Calculated properties

| Compound | Space group | Case | Functional | Remark | Result |
|---|---|---|---|---|---|
| hexagonal Cu6GeWS8 | P6_3mc, no. 186 | - | r2SCAN | - | mean atoms-in-molecules (AIM) basin volume for Cu 13.5 Å3; mean atoms-in-molecules (AIM) basin volume for Ge 13.3 Å3; mean atoms-in-molecules (AIM) basin volume for W 13.6 Å3; mean atoms-in-molecules (AIM) basin volume for S 24.3 Å3 |
| monoclinic CrAlLa2O6 | C2/m, no. 12 | temp. 300 K | r2SCAN+U | - | lattice contribution to the thermal conductivity 5.4 W m⁻¹ K⁻¹; lattice thermal conductivity without isotope scattering 5.4 W m⁻¹ K⁻¹; κL at 100 nm grain size 4.3 W m⁻¹ K⁻¹; thermal diffusivity of the lattice 1.9 mm²/s; volumetric heat capacity at constant volume 2.81 MJ/(m³ K); heat-capacity-weighted anharmonic linewidth (% of frequency) 2.7 |
| rhombohedral ZnMgLi2N2 | R3m, no. 160 | - | WC | - | CBM effective mass 0.19 mₑ |
| orthorhombic Zr2Sc | Cmcm, no. 63 | - | r2SCAN | - | Sc root mean square displacement (1D RMSD) at 298 K 0.089 Å; Zr root mean square displacement (1D RMSD) at 298 K 0.081 Å |
| La2RhGe | Amm2 | - | r2SCAN | - | occupation n_4s per Ge atom 1.3; EF-referenced center of mass of the occupied Ge 4s partial DOS -8.27 eV; occupation n_4p per Ge atom 2.9; EF-referenced center of mass of the occupied Ge 4p partial DOS -2.10 eV |
| orthorhombic YGe(001)/rhombohedral MoS2(0001) junction | - | - | r2SCAN+rVV10 | this method failed a lab check: work of separation | work of separation W_sep 0.76 J m⁻² |
| monoclinic TiCaNaCl6 | C2/c, no. 15 | - | r2SCAN+U+rVV10 | - | calculated direct band gap 1.73 eV |
| tetragonal MgCa4Sr3 | P4/mmm, no. 123 | - | r2SCAN | - | T_lum (film thickness 10 nm) 64 %; width of the hyperbolic frequency range 0.00 eV; ⟨ε2^inter⟩ (800–2500 nm) 21 |
| Sn6Si3Ge | R3m | - | PET-OMAD-S (machine-learned potential) | - | lowest ω_opt(Γ) (< 0 if imaginary) 25.41 cm-1 |
| triclinic Cu3(AsO4)2 (copper(II) arsenate) | P-1, no. 2 | temp. 300 K | r2SCAN | - | κL along a in a single 100 nm grain 5.5 W m⁻¹ K⁻¹; grain-interior phonon thermal conductivity parallel to b at 100 nm grain size 2.9 W m⁻¹ K⁻¹; c-axis lattice thermal conductivity of a single 100 nm grain 5.0 W m⁻¹ K⁻¹ |
| hexagonal ZrCl3 (zirconium trichloride) | P6_3/mcm, no. 193 | - | HSE06 | - | calculated E_gap 0.00 eV |
| corundum-type Nb2Mg4O9 | - | neutral niobium monovacancy (VNb), niobium-rich environment | r2SCAN | - | unrelaxed formation energy E_f 18.50 eV; change in total magnetic moment 1 μB |
| triclinic KAs2Se4 | P-1, no. 2 | - | r2SCAN+rVV10 | - | band center ε_4p − E_VBM of occupied Se states -2.53 eV |
| monoclinic AgCuRb4P2 | C2/m, no. 12 | C2/m ordered phase, 100% dissimilar pairs | r2SCAN | - | atomic volume 30.3 Å3/atom |
| orthorhombic Rh2Y2La | Cmcm, no. 63 | - | r2SCAN | - | ρ × λ (worst axis) 30.9 ×10⁻¹⁶ Ω m² |
| monoclinic NbCo3O8 | Cc, no. 9 | - | HSE06 | - | magnitude of the largest Co magnetic moment within atomic spheres 1.06 μB |